DFT results

HfTe3O8 in Ia-3 / r²SCAN / non-SOC r2SCAN band gap: 4.41 eV
BaSb2O6 in Fddd / r²SCAN / non-SOC r2SCAN band gap: 3.17 eV
KMg2Cd2As3 in R-3m / r²SCAN / non-SOC r2SCAN band gap: 0.66 eV
C10H3Cl6NO in P2_1 / r²SCAN / non-SOC r2SCAN band gap: 3.16 eV
La3InO6 in Cmc2_1 / r²SCAN / non-SOC r2SCAN band gap: 3.29 eV
Li2PbHgF8 in C2/m / r²SCAN / non-SOC r2SCAN band gap: 2.39 eV
LiSrB3S6 in Cc / r²SCAN / non-SOC r2SCAN band gap: 3.23 eV
TiSnF6 in P2/c / r²SCAN / non-SOC r2SCAN band gap: 3.26 eV
C11H7ClO3 in P-1 / r²SCAN / non-SOC r2SCAN band gap: 2.43 eV
Rb2Mg2O3 in P2_1/c / r²SCAN / non-SOC r2SCAN band gap: 3.63 eV
CsNaMg2Sb2 in P4mm / r²SCAN / non-SOC r2SCAN band gap: 1.31 eV
Ca2SnS4 in Pbam / r²SCAN / non-SOC r2SCAN band gap: 1.14 eV; vs experiment: Ca2SnS4 (orthorhombic): band gap = 2.32 eV